Calculated properties

monoclinic BiFeCr2O8 (space group C2/m, #12)
functional: r2SCAN+U
calculated band gap: 0.24 eV

cubic La4CoIn12 (space group Im-3m, #229)
functional: r²SCAN
fractional change in magnetic moment per fractional change in volume: 12.0
B: 57.4 GPa

MgPd8 (space group I4/mmm)
functional: r2SCAN+SOC
density of electronic states g(E) within roughly 0.2 eV on either side of the Fermi level: 1.160 states/eV per atom

MgNi4O8 (space group R-3m), (02-21) surface
functional: r2SCAN+U
surface energy per unit area: 1.44 J/m^2

monoclinic CuPt2S4 (space group P2/m, #10), self-localized electron
functional: r²SCAN
remark: no self-trapped carrier was found
energy gain upon self-trapping: 0.00 eV

tetragonal CrCo5As (space group P4/mmm, #123)
functional: r²SCAN
remark: metallic, and in good metals electrons carry most of the heat
bulk-to-shear modulus ratio: 1.87
longitudinal elastic wave velocity (vl): 5.66 km/s
transverse elastic wave velocity vt: 3.16 km/s
average sound speed v_avg: 3.52 km/s
Debye temperature: 459 K
glass limit of κ_lat: 1.3 W/(m K)

orthorhombic NdAuAl (001) surface (space group Pnma, #62), outermost layer Nd, subsurface Au
functional: r²SCAN
vacuum work function: 3.05 eV

triclinic BaSr2Ge3S9 (space group P-1, #2)
functional: r2SCAN+rVV10
E_above_hull: 0.0 meV/atom
cohesion energy: 4.38 eV per atom
theoretical density: 3.52 g/cm3